{"formula": "InAl2P2Sb", "sg": "P3m1", "xc": "r2SCAN", "unit cell volume [Å³]": 149.0, "number of formula units Z": 1}
{"formula": "HfPdZn2", "sg": "F-43m", "xc": "SevenNet-0 (machine-learned potential)", "unit cell volume (Z = 4) [Å³]": 261.6}
{"formula": "alpha-Sn", "sg": "Fd-3m", "xc": "LDA", "unit cell volume (8 atoms) [Å³]": 274.4}
{"formula": "Ba4O3", "sg": "R-3m", "xc": "r2SCAN+rVV10", "unit cell volume (hexagonal axes) [Å³]": 541.0, "number of formula units Z": 3}
{"formula": "W3N8", "sg": "Cmmm", "xc": "PBE", "unit cell volume (Z = 2) [Å³]": 270.3}
{"formula": "AgAu5Sn2", "sg": "I4/mmm", "xc": "HISS", "unit cell volume (Z = 2) [Å³]": 301.7, "volume per atom [Å³]": 18.86}
{"formula": "LaSc3Ge2", "sg": "P4/nmm", "xc": "r2SCAN", "unit cell volume [Å³]": 281.3, "number of atoms in the cell": 12, "volume per atom [Å³]": 23.44}
{"formula": "BaIrGe3", "sg": "I4mm", "xc": "r2SCAN", "unit cell volume (10 atoms) [Å³]": 213.4, "volume per atom [Å³]": 21.34}
{"formula": "Ba2SrMg3O6", "sg": "C2", "xc": "HSEsol", "unit cell volume [Å³]": 381.9, "number of atoms in the cell": 24}
{"formula": "Ba6Sn2NI", "sg": "P2_1/c", "xc": "HSEsol", "unit cell volume (Z = 2) [Å³]": 794.0}
{"formula": "ZrSeS", "sg": "P3m1", "xc": "r2SCAN+rVV10", "unit cell volume (Z = 1) [Å³]": 72.69, "volume per atom [Å³]": 24.23}
{"formula": "TaNb2W4Cr", "sg": "R-3m", "xc": "HSE12s", "unit cell volume (hexagonal axes, 24 atoms) [Å³]": 382.7}
{"formula": "CaMg4HgSi", "sg": "P4/mmm", "xc": "r2SCAN", "unit cell volume [Å³]": 155.4, "number of atoms in the cell": 7, "volume per atom [Å³]": 22.20}
{"formula": "Rh2CuSi", "sg": "Fm-3m", "xc": "PET-MAD-S 1.6 (machine-learned potential)", "unit cell volume (Z = 4) [Å³]": 197.7}
{"formula": "ZrTa2C3", "sg": "Immm", "xc": "PET-OMAD-S (machine-learned potential)", "unit cell volume [Å³]": 137.1, "number of atoms in the cell": 12}
{"formula": "Cu2GeP2Cl2", "sg": "Fmm2", "xc": "PET-OMat-S (machine-learned potential)", "unit cell volume (Z = 4) [Å³]": 588.1}
{"formula": "dysprosium gallium garnet (Dy3Ga5O12)", "xc": "HSE06", "unit cell volume [Å³]": 1848, "number of formula units Z": 8}
{"formula": "Co4ZrNbGe4", "sg": "Cmmm", "xc": "PET-OMat-S (machine-learned potential)", "unit cell volume [Å³]": 287.8, "number of atoms in the cell": 20}
{"formula": "YSeH", "sg": "P-6m2", "xc": "revPBE", "unit cell volume [Å³]": 50.85, "number of formula units Z": 1}
{"formula": "CaYSeS", "sg": "R3m", "xc": "PBEsol", "unit cell volume (hexagonal axes, Z = 3) [Å³]": 269.6}
{"formula": "Co2CS", "sg": "Pmn2_1", "xc": "SevenNet-l3i5 (machine-learned potential)", "unit cell volume [Å³]": 88.44, "number of formula units Z": 2, "volume per atom [Å³]": 11.06}
{"formula": "Ta2MoO8", "sg": "Cmm2", "xc": "PBEsol", "unit cell volume [Å³]": 303.7, "number of atoms in the cell": 22}
{"formula": "FeW", "sg": "Pm-3m", "xc": "PBE", "unit cell volume [Å³]": 27.32, "number of atoms in the cell": 2}
{"formula": "Pd4GeSi", "sg": "P-6", "xc": "PBE", "unit cell volume [Å³]": 268.3, "number of formula units Z": 3}